Simulation summary

rhombohedral Ba3V2O8(01-12)/tetragonal CuInS2(110) by r2SCAN+rVV10 with HSE06 band edges => valence band discontinuity ΔE_v (positive if higher in Ba3V2O8) -2.76 eV, conduction band discontinuity ΔE_c (positive if higher in Ba3V2O8) 1.40 eV
BGaN2 (#156) by HSE => electron band mass 0.39 m_e
LiCuMn3Te4 (Pna21) by r²SCAN => ΔH_f -0.51 eV/atom
AgCuHgS4Si (#82), N_S, at the allowed chemical potentials that minimize its formation energy by r2SCAN with HSE06 band edges (remark: further charges may be stable) => E_f(q = +1, E_F = E_VBM) 3.38 eV, E_f(q = 0, E_F = E_VBM) 2.98 eV, E_f(q = -1, E_F = E_VBM) 3.56 eV